DFT results

* monolayer MoSSe (S side down) contacted by Pb(111): r2SCAN+rVV10 ideal work of separation (unrelaxed) 0.460 J/m2, height of the monolayer above the substrate surface 3.20 Å, contact work function 3.88 eV, E_vac(with sheet) − E_vac(without sheet) 0.0778 eV
* monolayer α-In2Se3 (octahedral In down) contacted by graphite: r2SCAN+rVV10 ideal work of separation (unrelaxed) 0.304 J/m2, height of the monolayer above the substrate surface 3.458 Å, contact work function 4.314 eV, E_vac(with sheet) − E_vac(without sheet) -0.338 eV
* monolayer HfS2 contacted by VSe2: r2SCAN+rVV10 ideal work of separation (unrelaxed) 0.258 J/m2, height of the monolayer above the substrate surface 3.38 Å, contact work function 5.23 eV, E_vac(with sheet) − E_vac(without sheet) 0.0570 eV
* monolayer PbI2 contacted by Ti2CCl2: r2SCAN+rVV10 ideal work of separation (unrelaxed) 0.175 J/m2, height of the monolayer above the substrate surface 3.535 Å, contact work function 4.879 eV, E_vac(with sheet) − E_vac(without sheet) 0.026 eV